{"compound": "CuNi8B2", "space_group": "C2/m", "method": "DFT-r2SCAN", "energy above hull [meV/atom]": 107, "cohesive energy [eV/atom]": 4.93, "states at Fermi level [per eV per atom]": 0.94, "unenhanced Sommerfeld coefficient [mJ/(mol K²)]": 24.4, "density [g/cm³]": 8.51}